Al₃MnY₃SiGe (P6̄, No. 174), spins ferromagnetic / HSE06 (remark: doubtful: it includes the strain energy of another functional's geometry) / ΔEf -0.64 eV per atom